PBE+D3 predicts that Ga2AsN (No. 115) has a cell volume of 68.18 Å³ and a number of atoms in the cell of 4.
HSE06 hybrid DFT gives RuCoNb4Ta4 (No. 65) a cell volume V of 336.0 Å³, a number of formula units Z of 2 and a volume per atom of 16.80 Å³.
vdW-DF3-opt2 gives BiCaSe3 (No. 12) a cell volume V of 614.9 Å³, a number of atoms in the cell of 20 and a volume per atom of 30.74 Å³.
RPBE predicts that B11 ZrAg (P4/nmm) has a volume of the conventional unit cell of 83.48 Å³, a number of formula units Z of 2 and a volume per atom of 20.87 Å³.